We ran r²SCAN on orthorhombic Co5WTi6 in Cmmm, orthorhombic and found that its ΔE_hull is 34 meV per atom, its cohesive energy (E_coh) is 5.29 eV per atom, its electronic density of states at the Fermi level N(EF) is 0.48 per eV per atom, its bare electronic specific heat coefficient γ is 13.4 mJ/(mol K²), its mass per unit volume is 7.70 g/cm^3 and its ΔEf with SOC is -0.311 eV per atom.
When tetragonal FeCr2B2 in P4/mbm, tetragonal is calculated with r²SCAN, the ΔE_hull is 26 meV per atom, the cohesive energy (E_coh) is 5.12 eV per atom, the electronic density of states at the Fermi level N(EF) is 0.51 per eV per atom, the bare electronic specific heat coefficient γ is 6.05 mJ/(mol K²) and the mass per unit volume is 6.86 g/cm^3.
We ran r²SCAN on hexagonal AuY4C2Sb in P-6m2, hexagonal and found that its ΔE_hull is 111 meV per atom, its cohesive energy (E_coh) is 5.42 eV per atom, its electronic density of states at the Fermi level N(EF) is 0.46 per eV per atom, its bare electronic specific heat coefficient γ is 8.72 mJ/(mol K²), its mass per unit volume is 6.80 g/cm^3 and its ΔEf with SOC is -0.716 eV per atom.
We ran PBEsol+DMFT on CoTi2S4 in C2/m (at 2 GPa) and found that its electronic specific heat coefficient is 17.199 mJ/(mol K²).